FeB2O4 (P-1), 300 K
functional: r²SCAN+U
percentage ratio of third-order to harmonic forces under classical thermal sampling: 11
percent 4-phonon contribution to τ⁻¹ of heat-carrying phonons: 7
wave-like tunneling share of κL in percent: 3

Cu2OCl2 (Fddd), at 300 K
functional: DFT (r2SCAN)
percentage ratio of third-order to harmonic forces under classical thermal sampling: 20
percent 4-phonon contribution to τ⁻¹ of heat-carrying phonons: 17
wave-like tunneling share of κL in percent: 5

LaBi2O4I (P4/mmm), at 300 K
functional: DFT (r2SCAN)
percentage ratio of third-order to harmonic forces under classical thermal sampling: 16
percent 4-phonon contribution to τ⁻¹ of heat-carrying phonons: 17
wave-like tunneling share of κL in percent: 4

GdY15O24 (C2), 300 K
functional: DFT (r2SCAN)
percentage ratio of third-order to harmonic forces under classical thermal sampling: 14
percent 4-phonon contribution to τ⁻¹ of heat-carrying phonons: 2
wave-like tunneling share of κL in percent: 6